According to r²SCAN+rVV10, monoclinic CuAsO$_4$ (C2/m) has a m$_{dh}$* of 3.3 mₑ, an effective density of states for holes at T = 300 K of 1.5e+20 cm^-3 and a ΔE(VB1–VB2) of 1.01 eV.